Computed values

CdZnTe2 [I-42d]
functional: r²SCANh
volume of the unit cell: 506.1 Å³
number of atoms in the cell: 16

V7Mo2 [C2/m]
functional: DFT (PBEsol)
volume of the unit cell: 242.3 Å³
number of atoms in the cell: 18
volume per atom: 13.46 Å³

Ge3Sn2 [R3m, rhombohedral]
functional: GFN1-xTB (tight binding)
volume of the unit cell (hexagonal axes): 825.8 Å³
number of formula units Z: 6
volume per atom: 27.53 Å³

GeLiRh2 [Fm-3m, cubic]
functional: hybrid DFT (HSE06)
volume of the unit cell (16 atoms): 198.7 Å³

Au3In [P4/mmm, tetragonal]
functional: DFT (r2SCAN)
volume of the unit cell: 75.77 Å³
number of atoms in the cell: 4
volume per atom: 18.94 Å³

ordered Ge0.25Si0.75 [R-3, rhombohedral]
functional: GFN1-xTB (tight binding)
volume of the unit cell (hexagonal axes, 24 atoms): 498.9 Å³

Ba2H6LiRe [Fm-3m, cubic]
functional: DFT (r2SCAN)
volume of the unit cell (Z = 4): 520.8 Å³
volume per atom: 13.02 Å³

Fe3Co5B2 [P4/mbm]
functional: DFT (r2SCAN)
volume of the unit cell (Z = 2): 200.0 Å³